Ca3In2N4 (Pnnm) / HSE06 hybrid DFT / magnetic moment 0.0 Bohr magnetons per atom
LiPmO$_{2}$ (P4/mmm, #123) / r2SCAN meta-GGA (remark: 4f moments left out) / magnetic moment 0.0 Bohr magnetons per atom
SnSi$_{3}$S$_{8}$ (P$\bar{4}$, #81) / r2SCAN+rVV10 / magnetic moment 0.0 Bohr magnetons per atom
KB3O5 (P21/c) / r2SCAN+rVV10 / magnetic moment 0.0 Bohr magnetons per atom
MgFe6Ge6 (P6/mmm) / DFT (PBE) / magnetic moment 0.0 Bohr magnetons per atom
TlPaO$_{4}$ (P4/nbm, #125) / DFT (PBEsol) / magnetic moment 0.0 Bohr magnetons per atom
scheelite-type BaMoO$_{4}$ / HSE06 hybrid DFT / magnetic moment 0.0 Bohr magnetons per atom
C14 YMg2 (P63/mmc) / r2SCAN meta-GGA / magnetic moment 0.0 Bohr magnetons per atom
FeGaAl (I4mm, #107) / r2SCAN meta-GGA / magnetic moment 0.0 Bohr magnetons per atom
CuBO2 (I-42d) / r2SCAN meta-GGA / magnetic moment 0.0 Bohr magnetons per atom
In$_{6}$S$_{7}$ (P2$_{1}$/m, #11) / r2SCAN meta-GGA / magnetic moment 0.0 Bohr magnetons per atom
Na$_{7}$Zn$_{3}$Cl$_{13}$ (P6$_{3}$, #173) / r2SCAN meta-GGA / magnetic moment 0.0 Bohr magnetons per atom
NaAlSe2 (I-42d) / r2SCAN meta-GGA / magnetic moment 0.0 Bohr magnetons per atom
CsSiPTe (C2, #5) / r2SCAN+rVV10 / magnetic moment 0.0 Bohr magnetons per atom
Cr$_{2}$NbWO$_{8}$ (Cmmm, #65) / r2SCAN meta-GGA (remark: the magnetic order is undecided) / magnetic moment 0.0 Bohr magnetons per atom
C3SeBr (C2/c) / PBE+D3 / magnetic moment 0.0 Bohr magnetons per atom